PBEsol predicts that Hf2TaC2N (Imm2) has a unit-cell volume (Z = 2) of 138.3 Å³ and a volume per atom of 11.53 Å³.